With r2SCAN+U, we obtain for Sr4Fe6O13 in Iba2 a total magnetic moment per formula unit of 0.00 μB.
With DFT-r2SCAN, we obtain for B4DyW in No. 55 (remark: other calculations of this phase find no net moment) a total magnetic moment of 4.96 μB per formula unit.
With DFT-r2SCAN, we obtain for AsLiPd in No. 194 a total magnetic moment of 0.00 μB per formula unit.
With DFT-HSE06, we obtain for Cu2SiTe4Zn in No. 82 a total magnetic moment per formula unit of 0.00 μB.
Calculations on Ga2SiO5 in P-1 with PBE0 yield a net moment per formula unit of 0.00 μB.
With TPSS, we obtain for Fe7Mn in No. 225 a total magnetic moment per formula unit of 21.88 Bohr magnetons.
Calculations on Ag2Al2STe3 in No. 5 with DFT-r2SCAN yield a total spin moment of 0.00 μB/formula unit.
With r2SCAN+rVV10, we obtain for Au2CdO2 in No. 141 a total spin moment of 0.00 μB per formula unit.
With DFT-r2SCAN, we obtain for B2Rh5Sc2V in No. 127 a magnetic moment of 0.00 μB/formula unit.
Calculations on Co2FeSe4 in No. 12 with DFT-PBE (remark: other calculations of this phase find no net moment) yield a net magnetic moment of 2.32 μB per formula unit.
With DFT-r2SCAN, we obtain for CsSmMgSe3 in Cmcm (remark: 4f moments left out) a net magnetic moment of 0.00 μB/formula unit.
With DFT-PBEsol, we obtain for AsCu4GaO8 in No. 119 (remark: another spin order may be lower) a total spin moment per formula unit of 3.53 μB.
Calculations on BiPd2Pm in No. 225 with DFT-r2SCAN (remark: 4f moments left out) yield a net moment per formula unit of 0.00 μB.
With rMS-RPBEl, we obtain for Br2Cs2I4U in No. 139 (remark: other calculations of this phase find no net moment) a net magnetic moment of 2.00 μB/formula unit.
With DFT-r2SCAN, we obtain for FeO6PbSrTa in No. 216 (remark: not the ground state) a total magnetic moment per formula unit of 5.0 μB.
Calculations on Cu3Au-type HfPt3 with DFT-PBE yield a net magnetic moment of 0.00 μB per formula unit.